Calculated properties

ordered Zr0.5Ti0.5Ag2 (P4/mmm) was studied in r2SCAN, where its d ln μ/d ln V of the magnetic moment μ equals 1.43 and its bulk modulus equals 117 GPa.
Sc2Fe6Ge3 (P-62m) was studied in r2SCAN, where its d ln μ/d ln V of the magnetic moment μ equals 0.94 and its bulk modulus equals 108 GPa.
Within r2SCAN+rVV10, Mn2TiSe3 (Pm) is found to have a d ln μ/d ln V of the magnetic moment μ of 0.33 and a bulk modulus of 40.8 GPa.
Within r2SCAN, Co2Pt (I4/mmm) is found to have a d ln μ/d ln V of the magnetic moment μ of 0.42 and a bulk modulus of 225 GPa.
Sc4FeIr3 (I4/mmm) was studied in r2SCAN, where its d ln μ/d ln V of the magnetic moment μ equals 1.10 and its bulk modulus equals 154 GPa.
ordered Ba0.375Sr0.125Ca0.5 (Pmn21) was studied in r2SCAN, where its d ln μ/d ln V of the magnetic moment μ equals -0.20 and its bulk modulus equals 12.2 GPa.
CaY2Co (C2/m) was studied in r2SCAN, where its d ln μ/d ln V of the magnetic moment μ equals 1.68 and its bulk modulus equals 33.5 GPa.
rock-salt europium monoxide was studied in r2SCAN, where its d ln μ/d ln V of the magnetic moment μ equals 0.05 and its bulk modulus equals 105 GPa. Experimentally, it has a bulk modulus of 107 GPa.